First-principles data

Within r²SCAN, Ga₂Co [P4/mmm, tetragonal] (remark: the magnetic order is undecided) is found to have a magnetic moment of 0.00 μB/formula unit. Within optB88-vdW, Ba2IrO4 [P2/m] (remark: another spin order may be lower) is found to have a magnetic moment of 0.97 μB per formula unit. BiCr₂AgF₈ [I422, tetragonal] was studied in PBEsol+U (remark: another spin order may be lower), where its magnetic moment equals 8.00 μB per formula unit. LaErAl4 [R-3m] was studied in r²SCAN (remark: 4f moments left out), where its magnetic moment equals 0.00 μB/formula unit. Rb₂SiP₂ [Ibam, orthorhombic] was studied in HSEsol, where its net magnetic moment equals 0.00 μB per formula unit. NiNbH₃ [Cmcm, orthorhombic] was studied in r²SCAN, where its magnetic moment equals 0.00 μB per formula unit. Fe6GaCd [P4/mmm] was studied in WC (remark: another spin order may be lower), where its net moment m per formula unit equals 14.75 μ_B. ScCuNa₂F₇ [Pnma, orthorhombic] was studied in r²SCAN, where its net magnetic moment equals 0.00 μB per formula unit. Ag₂AuTi [I4/mmm, tetragonal] was studied in AM05+SOC, where its magnetic moment per formula unit equals 0.21 μB. MnCuAc₂O₆ [C2/m, monoclinic] was studied in r²SCAN+U, where its total spin moment per formula unit equals 0.00 μB. Al₃La₅Ge₃O₁₈ [P-1, triclinic] was studied in HSE06, where its total spin moment equals 0.00 μB per formula unit. Within r²SCAN+U, Rb2MnO4 [Pnma] (remark: the magnetic order is undecided) is found to have a net moment m per formula unit of 1.00 μ_B.